2-MnP4
functional: r2SCAN
dimensionless Fröhlich hole–LO-phonon coupling strength: 0.27
Fröhlich α for electrons: 0.26

chalcopyrite-ordered In0.5Ga0.5As
functional: r2SCAN
dimensionless Fröhlich hole–LO-phonon coupling strength: 0.18
Fröhlich α for electrons: 0.052